DFT (r2SCAN) predicts that TiGeSi (C2/c, No. 15) has a modulus of elasticity in shear of 105 GPa and an elastic modulus of 251 GPa.